Computed values

LaCuSeS [P2<sub>1</sub>/c] was studied in DFT-r2SCAN, where its heat capacity per unit mass at constant volume and 298 K equals 0.302 J/g·K.
Ba<sub>2</sub>HfO<sub>2</sub>S<sub>2</sub> [I4/mmm] was studied in DFT-r2SCAN, where its heat capacity per unit mass at constant volume and 298 K equals 0.286 J/g·K.
Within DFT-r2SCAN, CaS<sub>3</sub>O<sub>10</sub> [P2<sub>1</sub>/c] is found to have a heat capacity per unit mass at constant volume and 298 K of 0.750 J/g·K.
Li4SnS4 [Pnma] was studied in DFT-r2SCAN, where its heat capacity per unit mass at constant volume and 298 K equals 0.717 J/g·K.
MgSb<sub>2</sub>F<sub>12</sub> [P-1] was studied in r2SCAN+rVV10, where its heat capacity per unit mass at constant volume and 298 K equals 0.600 J/g·K.
Ba<sub>2</sub>Zn<sub>2</sub>Sb<sub>2</sub>O [P6<sub>3</sub>/mmc] was studied in r2SCAN+rVV10, where its heat capacity per unit mass at constant volume and 298 K equals 0.249 J/g·K.
Within r2SCAN+rVV10, AgAl<sub>5</sub>Se<sub>8</sub> [P-42m] is found to have a heat capacity per unit mass at constant volume and 298 K of 0.361 J/g·K.
Within r2SCAN+rVV10, CsTlBr<sub>4</sub> [P2<sub>1</sub>2<sub>1</sub>2<sub>1</sub>] is found to have a heat capacity per unit mass at constant volume and 298 K of 0.223 J/g·K.